DFT results

We ran r2SCAN+rVV10 with HSE06 band edges on antifluorite potassium telluride (111) with a tetragonal copper dialuminide (110) overlayer (remark: this method failed a lab check: a barrier's change between two metals on one substrate) and found that its φBn is 1.35 eV and its φBp is 1.43 eV.

When C in place of Si at the interface of NiSi2(111) on Si(111), type B (1.95×10¹⁴ per cm²) is calculated with hybrid DFT (HSE06) (remark: another sort of site lies lower; a lone dopant may differ; an idealized interface; the same calculation in r2SCAN failed its lab check), the n-type Schottky barrier height is 0.87 eV and the Schottky barrier height for holes is 0.28 eV.

We ran r2SCAN with HSE06 band edges on germanium(111) with an yttrium overlayer and found that its φBn is 0.23 eV and its φBp is 0.42 eV.

When diamond(110) with a dimolybdenum boride overlayer is calculated with r2SCAN with HSE06 band edges (remark: this method failed its lab check), the φBn is 4.11 eV and the φBp is 1.19 eV.

When ScCu2Ga on β-Ga2O3(100) is calculated with r2SCAN with HSE06 band edges (remark: this method failed its lab check), the φBn is -0.06 eV and the φBp is 4.25 eV.

We ran r2SCAN with HSE06 band edges on diamond(110) with a tin overlayer (remark: this method failed its lab check) and found that its φBn is 4.14 eV and its φBp is 1.16 eV.

We ran r2SCAN with hybrid band edges on amorphous Lu0.7Ba0.3O1.35 on 4H-SiC (remark: a learned potential made the glass; this method failed a lab check: barrier for electrons) and found that its conduction band offset (CBO, Lu0.7Ba0.3O1.35 relative to 4H-SiC) is 0.315 eV.

We ran r2SCAN with HSE06 band edges on silicon(001) with a Sc5Si3 overlayer, with Al segregated at the interface (remark: this method failed its lab check) and found that its φBn is 0.19 eV and its φBp is 0.93 eV.

When hexagonal sodium peroxide (10-10) with a fcc silver(111) overlayer is calculated with r2SCAN+rVV10 with HSE06 band edges (remark: this method failed a lab check: a barrier's change between two metals on one substrate), the φBn is 2.09 eV and the φBp is 1.88 eV.

When tetragonal barium orthostannate (001) with a L12 NbIr3(100) overlayer is calculated with r2SCAN+rVV10 with HSE06 band edges (remark: this method failed a lab check: a barrier's change between two metals on one substrate), the φBn is 0.29 eV and the φBp is 4.13 eV.

When trigonal silicon nitride (10-10) with a cubic TiW(110) [bcc (110)] overlayer is calculated with r2SCAN+rVV10 with HSE06 band edges (remark: this method failed a lab check: a barrier's change between two metals on one substrate), the φBn is 3.49 eV and the φBp is 2.65 eV.

We ran r2SCAN+rVV10 with HSE06 band edges on Pm-3m ScAl3(100) on I41/amd ZrSiO4(110) (remark: this method failed a lab check: a barrier's change between two metals on one substrate) and found that its φBn is 1.48 eV and its φBp is 5.01 eV.

We ran r2SCAN+rVV10 with HSE06 band edges on single-layer WSi2N4 supported on silver(110) (remark: this method failed a lab check: a barrier's change between two contacts, against spectra) and found that its φBn is 0.525 eV and its φBp is 2.169 eV.

When a-Sn0.8La0.2O1.9/4H-SiC is calculated with r2SCAN with hybrid band edges (remark: a learned potential made the glass; this method failed a lab check: barrier for electrons), the conduction band offset (CBO, Sn0.8La0.2O1.9 relative to 4H-SiC) is -1.495 eV.

When silicon(001) with a ruthenium dioxide overlayer is calculated with r2SCAN with HSE06 band edges (remark: this method failed its lab check), the φBn is 0.57 eV and the φBp is 0.55 eV.

We ran r2SCAN+rVV10 with HSE06 band edges on ruthenium(0001) on rock salt-type barium oxide (001) and found that its φBn is 1.47 eV.

We ran r2SCAN+rVV10 with HSE06 band edges on barium(110) on Sr-ended orthorhombic perovskite-type strontium hafnate (010) and found that its φBn is 1.09 eV.

When AlGaN2(0001) with a Mg2Cu overlayer is calculated with r2SCAN with HSE06 band edges (remark: this method failed its lab check), the φBn is 1.40 eV and the φBp is 2.78 eV.

We ran r2SCAN+rVV10 with HSE06 band edges on tetragonal tungsten trioxide (001) with a CsCl-type HoHg(100) overlayer (remark: this method failed a lab check: a barrier's change between two metals on one substrate; 4f levels left out) and found that its φBn is -1.03 eV and its φBp is 2.70 eV.

We ran r2SCAN+rVV10 with HSE06 band edges on single-layer WSSe (S side down) supported on niobium(100) (remark: the sheet didn't stay whole; this method failed a lab check: a barrier's change between two contacts, against spectra) and found that its φBn is 0.771 eV and its φBp is 1.159 eV.

When silicon(111) with a Mg2Er overlayer is calculated with r2SCAN with HSE06 band edges (remark: this method failed its lab check; 4f levels left out), the φBn is 0.23 eV and the φBp is 0.89 eV.

When Pm-3m ThTe(110) on I-42d MgGeAs2(100) is calculated with r2SCAN+rVV10 with HSE06 band edges (remark: this method failed a lab check: a barrier's change between two metals on one substrate), the φBn is 0.90 eV and the φBp is 0.62 eV.

When SiGe(001) with a gallium overlayer is calculated with r2SCAN with HSE06 band edges, the φBn is 0.867 eV and the φBp is 0.168 eV.

When amorphous Ta1O1.52N0.65 on Si3Ge is calculated with r2SCAN with hybrid band edges (remark: a learned potential made the glass; this method failed its lab check), the conduction band offset (CBO, Ta1O1.52N0.65 relative to Si3Ge) is 0.237 eV and the valence band offset (VBO, barrier for holes) is 2.66 eV.